We ran r2SCAN + spin-orbit coupling on Ag₂ZnSnTeS₃ (space group Cm, No. 8) (remark: The undoped crystal's own electrons and holes change the coefficient by 10 μV/K or more up to 10¹⁹ per cm³ at 600 K and up to 10²⁰ at 900 K, and the second set's often at heavier doping and lower temperature too. Those values, of which some even have their sign reversed, hang on the gap, and on giving electrons and holes the same relaxation time. r2SCAN usually makes a gap too narrow. HSE06 gives these bands a gap of 0.89 eV) and found that its Seebeck coefficient along the most conductive principal axis at 600 K without doping is 15 uV/K, its Seebeck coefficient along the most conductive principal axis at 900 K without doping is 46 uV/K, its intrinsic S at T = 300 K along the principal axis with the second-largest σ is -602 uV/K, its intrinsic S at T = 600 K along the principal axis with the second-largest σ is -318 uV/K and its intrinsic S at T = 900 K along the principal axis with the second-largest σ is -247 uV/K.
We ran r2SCAN + spin-orbit coupling on BaLaCuTeS₂ (space group Cmcm, No. 63) (remark: The undoped crystal's own electrons and holes change the coefficient by 10 μV/K or more up to 10¹⁸ per cm³ at 900 K, and the second set's often at heavier doping and lower temperature too. Those values hang on the gap, and on giving electrons and holes the same relaxation time. r2SCAN usually makes a gap too narrow. HSE06 gives these bands a gap of 1.60 eV) and found that its Seebeck coefficient α at 600 K without doping is -89 uV/K and its Seebeck coefficient α at 900 K without doping is -126 uV/K.